Compound & Symmetry & Functional & Result \\
\hline
Sn$_{2}$Ga$_{2}$O$_{5}$ & P2$_{1}$ & r²SCAN+rVV10 & volume of the unit cell (36 atoms) 500.8 Å³ \\
Cu2PtRuO5 & P-1 & r2SCAN meta-GGA & conventional cell volume 203.9 Å³; number of atoms in the cell 18 \\
GaRu$_{4}$Ta$_{2}$Tm & P4/mmm & r2SCAN meta-GGA & cell volume V (Z = 1) 125.6 Å³; volume per atom 15.70 Å³ \\
AuNiRh$_{2}$Mg$_{4}$ & R-3m & SevenNet-0 (machine-learned potential) & unit cell volume (hexagonal axes) 371.5 Å³; number of formula units Z 3 \\
GaPt$_{2}$CaGe & P4/nmm & r2SCAN meta-GGA & volume of the conventional unit cell (10 atoms) 186.2 Å³ \\
Hf2TiPd4P4 & Pm & PET-OMAD-S (machine-learned potential) & conventional cell volume (11 atoms) 173.6 Å³ \\
Au$_{3}$Pd$_{4}$Mn & I4/mmm & r2SCAN meta-GGA & volume of the unit cell (Z = 2) 253.4 Å³ \\
C$_{18}$H$_{12}$F$_{4}$ & P-1 & r²SCAN+rVV10 & cell volume (Z = 1) 331.2 Å³ \\
Tc$_{9}$CrAs$_{19}$Te & Pm & r²SCAN+rVV10 & unit-cell volume 531.0 Å³; number of formula units Z 1 \\
InIr$_{2}$Si$_{2}$ & I4/mmm & r2SCAN meta-GGA & unit-cell volume (10 atoms) 159.8 Å³ \\
Hf$_{3}$N & R-3c & SevenNet-l3i5 (machine-learned potential) & unit cell volume (hexagonal axes) 418.4 Å³; number of formula units Z 6 \\
ordered Cd$_{0.8}$Zn$_{0.2}$S$_{0.6}$Se$_{0.4}$ & Cm & r2SCAN meta-GGA & cell volume (20 atoms) 507.8 Å³; volume per atom 25.39 Å³ \\
ZrSr$_{3}$Se$_{5}$ & P-6m2 & r2SCAN meta-GGA & unit cell volume 282.8 Å³; number of atoms in the cell 9; volume per atom 31.42 Å³ \\
2H delafossite InAgO$_{2}$ & - & vdW-DF3-opt2 & volume of the conventional unit cell 119.1 Å³; number of formula units Z 2 \\
CaSrBa$_{2}$S$_{4}$ & P2/m & r2SCAN meta-GGA & volume of the unit cell 233.0 Å³; number of formula units Z 1 \\
AlInBaO$_{4}$ & I4mm & WC & conventional cell volume (Z = 2) 181.6 Å³ \\